[r2SCAN+rVV10] PaSb2 (space group P4/nmm): net magnetic moment per formula unit = 0.00 μB
[PBEsol] NiO (space group Fm-3m) (remark: doubtful: the k-mesh, or the interpolation on it, may be too coarse; other calculations of this phase find no net moment): magnetic moment = 0.68 μB per formula unit
[r2SCAN] SnPtMg2 (space group F-43m): net moment = 0.00 μB per formula unit
[r2SCAN] Ti2AsH (space group Cmcm): net moment = 0.00 μB per formula unit
[r2SCAN+D4] W3Se2S14 (space group P1): net moment = 0.00 μB per formula unit
[r2SCAN+U] pyrochlore V2Ho2O7 (remark: 4f moments left out): magnetic moment = 2.00 μB per formula unit
[r2SCAN] Bi5Se5S2 (space group C2/m): net magnetic moment per formula unit = 0.00 μB
[r2SCAN+rVV10] inverse spinel Ga2FeO4 (space group Imma): net moment = 0.00 μB per formula unit
[r2SCAN] V3HfO8 (space group Immm) (remark: another spin order may be lower): total spin moment = 3.0 μB/formula unit
[LDA] Co2Fe3Pt3 (space group P-4m2) (remark: another spin order may be lower): net moment per formula unit = 12.05 μB
[r2SCAN+rVV10] OsSbO5 (space group P21/c): total spin moment per formula unit = 0.00 μB
[r2SCAN] Na3Ti3Mo4Si4N16 (space group P-3m1): net magnetic moment per formula unit = 0.00 μB